r²SCAN+rVV10 run on NbTe₄ (100)/TiC (100) junction finished: ideal work of separation = 0.697 J/m^2, shortest interatomic distance across the interface = 2.24 Å, Φ(NbTe₄) − Φ(TiC) = 0.229 eV